Calculated properties

Crystal, Symmetry, Theory, Remark, Result, experiment
K2PtIn2O6, C2/m, r2SCAN, -, Bader partial charge averaged over K sites 0.85 e; Bader partial charge averaged over Pt sites 1.54 e; Bader partial charge averaged over In sites 1.88 e; Bader partial charge averaged over O sites -1.17 e, -
Ra3SrN2F2, Cm, "r2SCAN, under hydrostatic pressure", -, hydrostatic bulk modulus 46.7 GPa, -
Cmcm SnSe(010) on P63/mmc MoTe2(0001), -, r2SCAN+rVV10 with HSE06 band edges, -, VBO (SnSe − MoTe2) 0.657 eV; CBO (SnSe − MoTe2) -0.0622 eV, -
Mg2Cr3O8, P6_3mc, r2SCAN+U, -, electron effective mass for density of states calculations 8.0 mₑ; conduction-band effective DOS at 300 K 5.7e+20 cm^-3; energy of the next same-spin conduction band above the lowest conduction band 0.00 eV; separation between Ec↑ and Ec↓ 1.88 eV; hole effective mass 7.4 mₑ; DOS effective mass m*_DOS (holes) 7.8 mₑ, -
PrZn2, Imma, r2SCAN, -, "free-carrier plasma frequency 3.78 eV; vF,rms 3.77 ×10⁵ m/s; ρ0λ product 14.3 ×10⁻¹⁶ Ω m²; ħω_p,min 3.62 eV; maximum plasma frequency 3.96 eV; ρ × λ (best axis) 13.8 ×10⁻¹⁶ Ω m²", -
Mg3In2S6, P3m1, r2SCAN+rVV10, -, Mg–S nearest-neighbor distance 2.40 Å; In–S nearest-neighbor distance 2.41 Å, -
C15H9N, Fdd2, r2SCAN+rVV10, -, rate of change of the band gap with pressure -222 meV/GPa; calculated volumetric deformation potential of the energy gap 2.40 eV; calculated derivative of the smallest direct gap with respect to ln V 0.74 eV; B 10.8 GPa, -
AuIrS2, P63/mmc, r2SCAN, -, Fröhlich coupling constant α for electrons 0.048; electron polaron stabilization energy 0.62 meV; polaron mass for electrons 0.41 mₑ; valence-band Fröhlich constant 0.065; hole polaron binding energy 0.82 meV; hole-polaron mass m_pol 0.64 mₑ, -
Hf2Cr3Al, R-3m, r2SCAN, -, avg. spin mag. moment per Cr integration sphere 2.67 μB, -
C10H14N4O2, Cc, r2SCAN+rVV10, -, 2p orbital population per N atom (occupied states) 3.3; VBM-referenced center of mass of the occupied N 2p partial DOS -4.96 eV, -
scheelite-type calcium molybdenum oxide, -, HSE06+BSE, -, binding energy Eb of the lowest-energy direct exciton 1.442 eV; excitation energy of the lowest-lying bright excitonic state 3.944 eV; n(589 nm) with excitonic effects 2.079, "refractive index = 1.974 (powellite, tetragonal, at 589 nm)"
ErMnNi4, F-43m, r2SCAN, "metallic, and in good metals electrons carry most of the heat", bulk-to-shear modulus ratio 2.36; speed of longitudinal sound waves 5.02 km/s; S-wave velocity VS 2.61 km/s; mean sound velocity vm 2.92 km/s; ΘD 367 K; minimum lattice thermal conductivity 1.0 W/mK, -